We ran r²SCAN+SOC on electrons in orthorhombic magnesium hafnium oxide MgHf₂O₅ (space group Cmcm, orthorhombic) and found that its highest power factor over relaxation time (300 K) is 9.0 ×10¹⁰ W/(m K² s), its highest power factor over relaxation time (600 K) is 20 ×10¹⁰ W/(m K² s) and its highest power factor over relaxation time (900 K) is 28 ×10¹⁰ W/(m K² s).
We ran r2SCAN meta-GGA on BaPdZn2 (space group Cmcm) and found that its permittivity at 633 nm (ε1) is -7.9 and its permittivity at 633 nm (ε2) is 12.